Calculated properties

Na2CePaSe4 (space group P2/m) by r²SCAN+rVV10 -> E above hull 37 meV/atom, cohesive energy (E_coh) 4.74 eV per atom, mass per unit volume 5.71 g/cc, formation energy per atom including spin-orbit coupling -1.694 eV per atom
Cs2CuNbS4 (space group Fddd) by r²SCAN+rVV10 -> E above hull 0.0 meV/atom, cohesive energy (E_coh) 4.39 eV per atom, mass per unit volume 3.83 g/cc
CrGeSbO6 (space group P42nm) by r²SCAN+U -> E above hull 0.0 meV/atom, mass per unit volume 6.15 g/cc, formation energy per atom including spin-orbit coupling -1.966 eV per atom
Pr2NiCoO6 (space group R-3) by r²SCAN+U (remark: 4f levels left out) -> E above hull 0.0 meV/atom, mass per unit volume 7.30 g/cc, net moment of the non-4f electrons 3 μB per formula unit
Rb2Zr(PO4)2 (space group P-3) by r²SCAN -> E above hull 0.0 meV/atom, cohesive energy (E_coh) 5.64 eV per atom, mass per unit volume 3.34 g/cc
Sr2CrF8 (space group C2/m) by r²SCAN+U -> E above hull 17 meV/atom, mass per unit volume 3.85 g/cc
C12H20MnN6O8S2 (space group C2/m) by r²SCAN+rVV10 -> E above hull 324 meV/atom, cohesive energy (E_coh) 4.42 eV per atom, mass per unit volume 1.62 g/cc
calcium hexafluorotitanate (space group C2/m) by r²SCAN -> E above hull 0.0 meV/atom, cohesive energy (E_coh) 5.42 eV per atom, mass per unit volume 2.47 g/cc
Na2SrP4O12 (space group P4/nbm) by r²SCAN -> E above hull 0.0 meV/atom, cohesive energy (E_coh) 5.29 eV per atom, mass per unit volume 3.08 g/cc
SmPS4 (space group I41/acd) by r²SCAN (remark: 4f levels left out) -> E above hull 0.0 meV/atom, mass per unit volume 3.62 g/cc
RbMgVO4 (space group F-43m) by r²SCAN -> E above hull 52 meV/atom, cohesive energy (E_coh) 5.27 eV per atom, mass per unit volume 2.59 g/cc
C20H40Ag2N2O6S8 (space group P-1) by r²SCAN+rVV10 -> E above hull 229 meV/atom, cohesive energy (E_coh) 4.08 eV per atom, mass per unit volume 1.96 g/cc
CuAu3F9 (space group C2221) by r²SCAN -> E above hull 65 meV/atom, cohesive energy (E_coh) 2.91 eV per atom, mass per unit volume 7.21 g/cc, formation energy per atom including spin-orbit coupling -1.230 eV per atom
Fr2NaBiI6 (space group Fm-3m) by r²SCAN+rVV10 -> E above hull 26 meV/atom, mass per unit volume 5.23 g/cc, formation energy per atom including spin-orbit coupling -1.166 eV per atom
Na2P3 (space group Fmmm) by r²SCAN -> E above hull 30 meV/atom, cohesive energy (E_coh) 2.89 eV per atom, mass per unit volume 2.10 g/cc
Na2PbHf2Te6 (space group C2/m) by r²SCAN+rVV10 -> E above hull 18 meV/atom, cohesive energy (E_coh) 4.00 eV per atom, mass per unit volume 6.54 g/cc, formation energy per atom including spin-orbit coupling -0.910 eV per atom
Sr3AlSb3 (space group Pnma) by r²SCAN+rVV10 -> E above hull 12 meV/atom, cohesive energy (E_coh) 3.63 eV per atom, mass per unit volume 4.67 g/cc, formation energy per atom including spin-orbit coupling -1.065 eV per atom; vs measured: Sr3AlSb3 (Cmce): density 4.58 g/cm³ (theoretical density from unit cell)
K2HgSnS4 (space group C2) by r²SCAN+rVV10 -> E above hull 0.0 meV/atom, cohesive energy (E_coh) 3.19 eV per atom, mass per unit volume 4.07 g/cc, formation energy per atom including spin-orbit coupling -0.893 eV per atom
Rb2NaCaCl5 (space group Cmcm) by r²SCAN+rVV10 -> E above hull 33 meV/atom, cohesive energy (E_coh) 3.71 eV per atom, mass per unit volume 2.70 g/cc
ordered In0.5Al0.5Sb (space group P-4m2) by r²SCAN+rVV10 -> E above hull 8 meV/atom, cohesive energy (E_coh) 3.21 eV per atom, mass per unit volume 5.04 g/cc, formation energy per atom including spin-orbit coupling -0.213 eV per atom
CsHgPaCl6 (space group P-31c) by r²SCAN+rVV10 -> E above hull 99 meV/atom, cohesive energy (E_coh) 3.77 eV per atom, mass per unit volume 4.02 g/cc, formation energy per atom including spin-orbit coupling -1.962 eV per atom
Na4CeNp3S8 (space group R-3m) by r²SCAN -> E above hull 0.0 meV/atom, cohesive energy (E_coh) 4.79 eV per atom, mass per unit volume 5.13 g/cc, formation energy per atom including spin-orbit coupling -1.920 eV per atom
Ca3Mn2O6 (space group I4/mmm) by r²SCAN+U -> E above hull 62 meV/atom, mass per unit volume 4.06 g/cc
NaAgCl2 (space group R-3m) by r²SCAN -> E above hull 8 meV/atom, cohesive energy (E_coh) 3.00 eV per atom, mass per unit volume 3.86 g/cc